DFT results

- α-Ga4GeO8 (C2/m): HSE06 n-type Fermi surface complexity factor N_v*K* from HSE06 1, HSE06 conduction-band effective mass in the light-mass direction 0.27 m0, maximum eigenvalue of the electron effective mass tensor at the HSE06 level 0.33 m0, minimum same-k energy spacing from the lowest conduction band to the next near the conduction band minimum in HSE06 2.79 eV, assured electron complexity factor (HSE06) 1, assured electron DOS mass m_de calculated with the HSE06 hybrid functional 0.29 m0
- Mn₂BaAs₂ (No. 139): HSEsol (remark: in its own antiferromagnetic order) net magnetization 0.0 Bohr magnetons per atom
- ordered Sc₀.₂₅Al₀.₇₅N (No. 8): r²SCAN conduction band edge slope dE_c/dT at 300 K with fixed lattice parameters -0.36 meV/K, zero-point shift ΔE_CBM excluding lattice expansion -189 meV, electron–phonon renormalisation of the conduction band minimum at 300 K with fixed lattice parameters -245 meV
- Ti2Ni3 (Cmcm), +3% uniaxial strain along [100], other dimensions held: GGA-PBEsol calculated band gap 0.0 eV
- AuHfSi (No. 62): r²SCAN plasma frequency 3.21 eV, Fermi-surface rms average of v_F 4.20 ×10⁵ m/s, resistivity–mean free path product (ρλ) 20.7 ×10⁻¹⁶ Ω m², smallest principal plasma frequency 2.89 eV, largest intraband plasma frequency 3.76 eV, ρλ along the most favorable axis 15.4 ×10⁻¹⁶ Ω m²
- ScFeCu₂O₄ (No. 164): r²SCAN+U zz component of the Cu electric-field-gradient tensor in its principal axis system -8.42 ×10²¹ V/m², Cu quadrupolar asymmetry parameter η_Q 0.02, Cu NQCC (absolute value) 44.8 MHz, highest Cu NQR frequency 22.4 MHz, zz component of the Fe electric-field-gradient tensor in its principal axis system 4.64 ×10²¹ V/m², Fe quadrupolar asymmetry parameter η_Q 0.01
- Zn5SeTe4 (R-3m): SevenNet-0 (machine-learned potential) (remark: without LO-TO splitting) highest-frequency Γ mode without LO–TO splitting 139 cm-1
- V₂TaO₆ (No. 1): HSE06 calculated band gap 2.5 eV
- PuCs₄Br₆ (No. 64): r²SCAN+U energy above the hull (EAH) 0.0 meV atom⁻¹, density 4.32 g cm⁻³
- K2Ge(IO3)6 (R-3), interstitial O, in equilibrium with the phases into which the crystal would decompose: r²SCAN with HSE06 band edges formation energy with the Fermi level at midgap 1.93 eV
- Li2EuSiO4 (I-42m): r²SCAN electron effective mass m* 0.52 m0
- ordered GaTe₀.₅Se₀.₅ (No. 160): r²SCAN net magnetization 0.0 Bohr magnetons per atom
- ZnPt₅Ta₄ (No. 123): r²SCAN L* (CIELAB colour) 82, a* value 0.00, CIELAB b* 5, metric chroma C*_ab 5
- YBi3O6 (Ia-3): HSE06 calculated minimum direct band gap 3.65 eV
- Sn₂ZrSc₃ (No. 115): r²SCAN number of electrons in occupied 5p states per Sn atom 3.4, occupied Sn 5p band centre relative to E_F -2.25 eV
- ζ-Fe2N-type W₂C, Te as a dilute alloying solute: r²SCAN (remark: it replaces W; with a chemical potential of 0.0 eV for the replaced atom) ΔH_sol (elemental solute reference) 5.59 eV
- Al₃PtTa₂ (No. 194): GGA-PBEsol min. optical phonon freq. at Γ (imag. as negative) 81.32 cm-1, phonon-limited basal-plane resistivity at 300 K 30.56 micro-ohm cm, e-ph resistivity at 300 K (I ∥ c) 10.36 micro-ohm cm, electron-phonon coupling constant λ 0.141, average distance an electron travels between collisions at 300 K 14.17 nm
- HfMgBi₂O₆ (No. 146): r²SCAN (remark: without LO-TO splitting) highest-frequency Γ mode without LO–TO splitting 696 cm-1
- CuNi₃La₆ (No. 11): r²SCAN zz component of the Cu electric-field-gradient tensor in its principal axis system -2.39 ×10²¹ V/m², Cu quadrupolar asymmetry parameter η_Q 0.20, Cu NQCC (absolute value) 12.7 MHz, highest Cu NQR frequency 6.41 MHz
- K3NaAg2SbBi (P1): PET-OMat-S (machine-learned potential) shear sound speed (polycrystalline) 1.303 km s⁻¹, θ_D from the mean sound velocity 133.5 K
- AuBiSe₂ (No. 166): r²SCAN+rVV10 DOS effective mass m_d* of the conduction band 0.40 m0, effective density of states at the conduction band edge at 300 K 6.3e+18 cm⁻³, energy of the next conduction band above the lowest one 1.20 eV, hole effective mass 0.74 m0, DOS effective mass m*_DOS (holes) 4.3 m0, N_V (300 K) 2.2e+20 cm⁻³
- ordered HgSe₀.₅Te₀.₅ (No. 156): PET-MAD-S 1.6 (machine-learned potential) (remark: without LO-TO splitting) highest-frequency Γ mode without LO–TO splitting 171 cm-1
- Sc3As2Se (P63/mmc), +3% uniaxial strain along [0001]: LAK density of states N(E) averaged over approximately E_F ± 0.4 eV 0.330 states/eV per atom
- HfTa2Mo3 (P4/mmm): r²SCAN zz component of the Hf electric-field-gradient tensor in its principal axis system -2.68 ×10²¹ V/m², Hf quadrupolar asymmetry parameter η_Q 0.00, Hf NQCC (absolute value) 218 MHz, highest Hf NQR frequency 46.8 MHz
- tetragonal Heusler SnRh₂Fe: GGA-PBEsol (remark: not the ground state) net magnetization 0.0 Bohr magnetons per atom [measured: saturation moment per atom 0.925 μB (tetragonally distorted Heusler, 4.2 K)]
- epsilon-V₄Ag₂O₁₁ (No. 12), T/K = 300: r²SCAN κ_L along a 1.1 W m⁻¹ K⁻¹, lattice thermal conductivity along [010] 3.0 W m⁻¹ K⁻¹, lattice thermal conductivity κ_l in the c direction 1.1 W m⁻¹ K⁻¹
- AgTaF6 (P42/mcm): r²SCAN (remark: has imaginary modes) largest imaginary phonon frequency -41 cm-1, frequency of the highest phonon mode 692 cm-1
- Pbcn V2C(010) on I-42d CuGaSe2(101): r²SCAN+rVV10 (remark: this method failed a lab check: work of separation) separation work 2.39 J/m2
- O₂ZrF₅ (No. 65): r²SCAN+rVV10 shifted to the HSE06 gap energy at which direct absorption first reaches 10 per micrometre 1.40 eV, ideal solar cell efficiency η (thickness L = 0.5 μm, direct absorption) 29.1 %
- AlWTaTi, slab cut parallel to the (110) plane, thickness ~12 Å, Ag replacing the outermost Al atoms: LDA work function Φ 4.9 eV
- SnHgCu₂SeS₃ (No. 8): HSE06 + spin-orbit coupling electron effective mass m* 0.11 m0
- Ge₃As₄ (No. 215): r²SCAN (remark: without LO-TO splitting) highest-frequency Γ mode without LO–TO splitting 279 cm-1